Computed values

PBEsol predicts that ordered TiGe0.75Si0.25 (#11) has a volume of the unit cell (16 atoms) of 245.3 Å³. r2SCAN gives Ta3TiC4 (#139) a unit-cell volume of 174.1 Å³ and a number of formula units Z of 2. AM05 predicts that MgCdZnSe3 (#44) has a volume of the conventional unit cell of 309.5 Å³ and a number of atoms in the cell of 12. HSEsol predicts that TaAuCuZn (#216) has a unit-cell volume (Z = 4) of 240.2 Å³ and a volume per atom of 15.01 Å³. r2SCAN predicts that Ta2Pt (#140) has a unit cell volume (12 atoms) of 211.3 Å³. r²SCAN+rVV10 gives CrTiO5 (#15) a volume of the conventional unit cell (28 atoms) of 360.4 Å³ and a volume per atom of 12.87 Å³. CHGNet 0.3.0 (machine-learned potential) gives krieselite (Al2GeO4F2) a unit cell volume of 378.9 Å³, a number of atoms in the cell of 36 and a volume per atom of 10.52 Å³. PBEsol predicts that ordered InTa0.5Nb0.5O4 (#3) has a unit cell volume (12 atoms) of 144.7 Å³ and a volume per atom of 12.06 Å³. BEEF-vdW predicts that Zr2S3Te (#6) has a unit cell volume of 162.8 Å³ and a number of formula units Z of 1. SevenNet-l3i5 (machine-learned potential) gives Ba3SrSn4O12 (#229) a conventional cell volume of 579.5 Å³ and a number of formula units Z of 2. PET-MAD-S 1.6 (machine-learned potential) gives Te (C2/m) (remark: doubtful) a cell volume V (6 atoms) of 194.8 Å³. r2SCAN predicts that Nb2Co3Ge (#194) has a unit-cell volume (Z = 2) of 163.9 Å³. PBE gives B2 CsCl a unit-cell volume (2 atoms) of 74.41 Å³. r2SCAN predicts that Sr4As2O (I4/mmm) has a volume of the conventional unit cell (14 atoms) of 386.0 Å³. BLYP gives hexagonal NbB2 a unit-cell volume (Z = 1) of 28.75 Å³. r²SCAN+rVV10 predicts that Cs2SnCl4 (#42) has a cell volume V (28 atoms) of 1040 Å³.